## SrRuCdH6 (Cm)
rev-vdW-DF2 results
unit cell volume (18 atoms): 197.7 Å³
volume per atom: 10.99 Å³

## ilmenite CdSnO3 (R-3)
MACE-MPA-0 (machine-learned potential) results
unit cell volume (hexagonal axes): 405.8 Å³
number of formula units Z: 6
volume per atom: 13.53 Å³

## Ba2Ga2Al2Se7S (Cm)
GGA-PBEsol results
unit cell volume (28 atoms): 773.5 Å³

## Po3Bi2 (R-3m)
r²SCAN+D3(BJ) results
unit cell volume (hexagonal axes): 550.7 Å³
number of atoms in the cell: 15

## Nb6V5Ni (Immm)
GGA-PBEsol results
unit cell volume (24 atoms): 361.3 Å³

## La2IrSn (Cmcm)
r²SCAN results
unit cell volume: 461.6 Å³
number of atoms in the cell: 16

## InSn2Sb (I-42d)
r²SCAN results
unit cell volume: 573.4 Å³
number of formula units Z: 4

## MnFe3PdNi5 (Pmm2)
GGA-PBEsol results
unit cell volume (10 atoms): 112.6 Å³
volume per atom: 11.26 Å³

## Ba2STe (R-3m)
rMS-RPBEl results
unit cell volume (hexagonal axes): 471.3 Å³
number of formula units Z: 3

## SrAgP (P63/mmc)
LDA results
unit cell volume: 131.0 Å³
number of formula units Z: 2
volume per atom: 21.83 Å³

## HfVSe4 (P2/m)
PBE+D3(BJ) results
unit cell volume: 128.6 Å³
number of atoms in the cell: 6

## BaBO2(OH) (P2_1/c)
r²SCAN results
unit cell volume: 331.4 Å³
number of formula units Z: 4

## In2PAs (P3m1)
PET-OMat-S+D3(BJ) (machine-learned potential) results
unit cell volume: 108.2 Å³
number of formula units Z: 1

## TiVSn (I4/mmm)
r²SCAN results
unit cell volume (Z = 4): 212.6 Å³
volume per atom: 17.72 Å³

## ZnTe (P4_2/mnm)
r²SCAN results
unit cell volume (8 atoms): 240.7 Å³
volume per atom: 30.08 Å³

## Cd3Zn2Se3Te2 (Cm)
PET-OMat-S (machine-learned potential) results
unit cell volume: 593.0 Å³
number of atoms in the cell: 20

## RbVCl6 (R-3)
BEEF-vdW results
unit cell volume (hexagonal axes): 700.2 Å³
number of atoms in the cell: 24

## NbTeF2 (P4/mmm)
SevenNet-l3i5 (machine-learned potential) results
unit cell volume: 93.37 Å³
number of atoms in the cell: 4
volume per atom: 23.34 Å³

## TlTaF8 (Amm2)
LDA results
remark: doubtful: it relaxed to a cell whose proportions differ from the given one's by over 8%
unit cell volume: 248.8 Å³
number of atoms in the cell: 20

## MoP (P-6m2)
GGA-PBE results
unit cell volume: 29.13 Å³
number of formula units Z: 1

## BaAgAlH6 (F-43m)
GGA-PBEsol results
unit cell volume (36 atoms): 450.5 Å³
volume per atom: 12.51 Å³

## 3R-MoSe2 (R3m)
GFN1-xTB (tight binding) results
remark: doubtful: it relaxed to a cell whose proportions differ from the given one's by over 8%
unit cell volume (hexagonal axes, Z = 3): 181.6 Å³

## Fr4Mg2Se3S (Cm)
GGA-PBEsol results
unit cell volume: 732.8 Å³
number of formula units Z: 2

## Na2Zn2S3 (C2/c)
r²SCAN+rVV10 results
unit cell volume: 1119 Å³
number of atoms in the cell: 56

## Mg2Cd4Se2S3Te (Cm)
GGA-PBEsol results
unit cell volume (24 atoms): 641.0 Å³
volume per atom: 26.71 Å³

## cubic K2Sn2O3
r²SCAN+rVV10 results
unit cell volume (Z = 4): 566.7 Å³
volume per atom: 20.24 Å³

## SnGeO4 (Cmmm)
LDA results
unit cell volume: 125.8 Å³
number of formula units Z: 2
volume per atom: 10.48 Å³

## Hf3SeS5 (P31m)
PET-OMat-S+D3(BJ) (machine-learned potential) results
unit cell volume: 198.9 Å³
number of formula units Z: 1
volume per atom: 22.10 Å³

## LiYPtSn (F-43m)
GGA-PBEsol results
unit cell volume (16 atoms): 293.2 Å³

## Cs3Sc4S8 (R-3m)
r²SCAN results
unit cell volume (hexagonal axes, 45 atoms): 1215 Å³
volume per atom: 27.00 Å³

## Bi4Se3Te3 (R3m)
MACE-MPA-0+D3(BJ) (machine-learned potential) results
unit cell volume (hexagonal axes): 936.2 Å³
number of formula units Z: 3

## Zr3Rh2PdAl3 (P-62m)
r²SCAN-L results
unit cell volume (Z = 1): 156.7 Å³
volume per atom: 17.41 Å³